Nb2VIr9 [P4/mmm]; DFT (r2SCAN); real part of the dielectric function at 633 nm 9.3; Im(ε) at 633 nm 48
IrS4 [P21/c]; r²SCAN+rVV10; real part of the dielectric function at 633 nm 8.6; Im(ε) at 633 nm 4.9
Sc3Pd2Pt [P-3m1]; DFT (r2SCAN); real part of the dielectric function at 633 nm -5.5; Im(ε) at 633 nm 6.0
Hf3Ni2CuAl3 [P-62m, No. 189]; DFT (r2SCAN); real part of the dielectric function at 633 nm 4.7; Im(ε) at 633 nm 29
ZrMnGe [P4/nmm, No. 129]; DFT (r2SCAN); real part of the dielectric function at 633 nm 1.9; Im(ε) at 633 nm 19
Y6Zn23 [Fm-3m]; DFT (r2SCAN); real part of the dielectric function at 633 nm -3.1; Im(ε) at 633 nm 25
PdAu3 [Pmmn, No. 59]; DFT (r2SCAN); real part of the dielectric function at 633 nm -5.5; Im(ε) at 633 nm 15
CaPt4Ga6 [P-6m2]; DFT (r2SCAN); real part of the dielectric function at 633 nm -13; Im(ε) at 633 nm 16
Y2Mg3Cu4 [C2/m, No. 12]; DFT (r2SCAN); real part of the dielectric function at 633 nm -11; Im(ε) at 633 nm 15
PdPtSn [P63/mmc, No. 194]; DFT (r2SCAN); real part of the dielectric function at 633 nm -4.9; Im(ε) at 633 nm 13
Sc4WRu5 [P4/mmm, No. 123]; DFT (r2SCAN); real part of the dielectric function at 633 nm 3.8; Im(ε) at 633 nm 24
La2Ir5Ga4 [Fmmm, No. 69]; DFT (r2SCAN); real part of the dielectric function at 633 nm -0.20; Im(ε) at 633 nm 13
Zr4In2BN [P-3m1, No. 164]; DFT (r2SCAN); real part of the dielectric function at 633 nm 0.97; Im(ε) at 633 nm 22
PrScSi [I4/mmm, No. 139]; DFT (r2SCAN); real part of the dielectric function at 633 nm 2.9; Im(ε) at 633 nm 18
CaAu10Ga2 [Fmmm, No. 69]; DFT (r2SCAN); real part of the dielectric function at 633 nm -17; Im(ε) at 633 nm 17
Ca2Au5Al2 [P4/mmm, No. 123]; DFT (r2SCAN); real part of the dielectric function at 633 nm -12; Im(ε) at 633 nm 14
Ca3Pd4Ge2 [C2/m, No. 12]; DFT (r2SCAN); real part of the dielectric function at 633 nm -6.6; Im(ε) at 633 nm 9.4
Li4RuPdGa2 [P-4m2, No. 115]; DFT (r2SCAN); real part of the dielectric function at 633 nm -11; Im(ε) at 633 nm 15
V2W3Mo4 [P-3m1, No. 164]; DFT (r2SCAN); real part of the dielectric function at 633 nm -0.68; Im(ε) at 633 nm 26
PrMgRh [Pnma, No. 62]; DFT (r2SCAN); real part of the dielectric function at 633 nm 2.2; Im(ε) at 633 nm 22
Ag5Au7 [C2/m, No. 12]; DFT (r2SCAN); real part of the dielectric function at 633 nm -15; Im(ε) at 633 nm 2.4
Pd5AuSe8 [F-43m, No. 216]; DFT (r2SCAN); real part of the dielectric function at 633 nm -1.3; Im(ε) at 633 nm 20
ZnGeAs2 [R3m, No. 160]; DFT (r2SCAN); real part of the dielectric function at 633 nm 9.8; Im(ε) at 633 nm 5.3
CaPtAu2 [P4/mmm, No. 123]; DFT (r2SCAN); real part of the dielectric function at 633 nm -12; Im(ε) at 633 nm 17